Simulation summary

Within DFT-HSE06, Fr2Cu2F7 in C2/m is found to have a calculated lowest direct bandgap of 1.05 eV and a bandgap calculated with spin–orbit coupling (SOC) of 0.97 eV.
cubic CaSiO3 perovskite in Pm-3m was studied in r2SCAN0, where its calculated lowest direct bandgap equals 8.65 eV, its density equals 4.31 g cm⁻³ and its decomposition energy (negative if stable) equals 189 meV per atom. When it is measured, the density is 4.2 g/cm³ (cubic perovskite, 298 K).
CuIn2F8 (copper indium fluoride) in C2/m was studied in DFT-HSE06, where its calculated lowest direct bandgap equals 4.73 eV.
Within DFT-HSE06, rutile SnO2 in P42/mnm is found to have a calculated lowest direct bandgap of 2.92 eV and a bandgap calculated with spin–orbit coupling (SOC) of 2.92 eV. In the lab, it shows a band gap of 3.6 eV (rutile, single crystal) and a band gap of 3.6 eV (bulk).
Cs3CeEr2S6 (cesium cerium erbium sulfide) in C2/m was studied in DFT-HSE06 (remark: 4f levels left out), where its calculated lowest direct bandgap equals 2.79 eV.
Within DFT-HSE06, Fr2AgAmCl6 (francium silver americium chloride) in Fm-3m is found to have a calculated lowest direct bandgap of 2.45 eV.
Within DFT-HSE06, LiNbO3-type LiUO3 is found to have a calculated lowest direct bandgap of 3.72 eV.
Within r2SCANh, orthorhombic LaGaO3 is found to have a calculated lowest direct bandgap of 5.48 eV. Experimentally, it has a band gap of 4.4 eV (orthorhombic perovskite).